Calculated properties

W2MoN6 (I41/amd)
functional: HSE06 hybrid DFT
computed bandgap energy: 1.14 eV

ZnNa6S4 (P63mc)
functional: r2SCAN meta-GGA
elastic constant C11: 59.3 GPa
elastic constant C12: 29.5 GPa
elastic constant C13: 20.2 GPa
elastic constant C33: 53.1 GPa
elastic constant C44: 16.2 GPa

ZrAgAl (P-6m2), +1.5% uniaxial strain along [0001]
functional: AM05
lowest q = 0 optical phonon frequency ν_opt (minus sign if imaginary): 107.2 1/cm

CuPt4Pd2 (C2/m)
functional: r2SCAN meta-GGA
lightness (L*): 89
a* coordinate in CIELAB color space: 1
yellowness (b*): 4
chroma C*: 4

InNi2CoB (P4/mmm)
functional: r2SCAN meta-GGA
imaginary part of the interband dielectric function at 3 eV: 7.3
imaginary part of the interband dielectric function at 5 eV: 10

AuAg3Sr2 (Cm)
functional: r2SCAN meta-GGA
reflectivity (450 nm): 62 %
reflectivity (550 nm): 63 %
reflectivity (633 nm): 59 %
reflectivity (650 nm): 58 %

MgGeIn2O5 (P3m1)
functional: TASK
remark: doubtful
hole eff. mass (directional harmonic avg.): 2.116 m_e

Al2Se3 (I41md)
functional: DD-r2SCANH
computed direct gap Eg,dir: 4.190 eV
expt.: Al2Se3 (defect wurtzite, P63mc): band gap 3.1 eV (300 K)

GaBa5 (P4/mmm)
functional: PET-OMat-S (machine-learned potential)
Hill shear modulus: 7.55 GPa
E_VRH: 18.36 GPa
elastic modulus C11: 26.45 GPa
elastic modulus C12: 2.66 GPa
elastic modulus C13: 5.59 GPa
elastic modulus C33: 17.44 GPa

MnTh2N3 (Immm)
functional: r2SCAN + spin-orbit coupling
magnetocrystalline anisotropy constant: 1.51 MJ/m³
magnetic anisotropy energy (MAE): 0.82 meV per magnetic atom

FeWSi (F-43m)
functional: r2SCAN meta-GGA
band gap pressure coefficient: -3.7 meV/GPa
computed band gap volume deformation potential: 0.92 eV
computed change in the smallest direct energy gap per unit volumetric strain: -0.97 eV
B: 251 GPa

Ba2CaCu2Tl2O8 (I4/mmm), +0.8% uniaxial strain along [100]
functional: r2SCAN meta-GGA
cell parameter along the c axis: 29.94 Å
ρ_calc: 7.301 g/cm³
average nearest-neighbor distance: 2.107 Å
shortest Cu nearest-neighbour distance: 1.918 Å
d_max from Cu to its first coordination shell: 1.939 Å
⟨ε⊥⟩: -0.243 %
expt.: unstrained Ba2CaCu2Tl2O8 (2212, I4/mmm): density 7.46 g/cm³ (theoretical density of ideal crystal); unstrained Ba2CaCu2Tl2O8 (Tl-2212, I4/mmm): a = 3.855, c = 29.31 Å (polycrystal, powder X-ray diffraction)

ScBiTe3 (R3m), Te vacancy (VTe), 3a position (0, 0, 0.82), optimal growth conditions for forming this defect
functional: r2SCAN+rVV10 with HSE06 band edges
remark: further charges may be stable
formation energy (charge +2, Fermi level at VBM): 1.47 eV
formation energy (charge +1, Fermi level at VBM): 2.70 eV
formation energy (charge 0, Fermi level at VBM): 3.97 eV

P-3m1 Ge2Sb2Te5(0001) on Fddd Sc2S3(001)
functional: r2SCAN+rVV10 with HSE06 band edges
hole barrier from Ge2Sb2Te5 into Sc2S3: 0.92 eV
electron barrier from Sc2S3 into Ge2Sb2Te5: -0.68 eV

Ga4Ir2RuMg (R-3m)
functional: r2SCAN meta-GGA
reflectivity (450 nm): 49 %
reflectivity (550 nm): 53 %
reflectivity (633 nm): 57 %
reflectivity (650 nm): 57 %

cubic SrSe(100)/trigonal BaMg2Bi2(0001) interface
functional: r2SCAN+rVV10 with HSE06 band edges
hole barrier from SrSe into BaMg2Bi2: -2.03 eV
electron barrier from BaMg2Bi2 into SrSe: 0.341 eV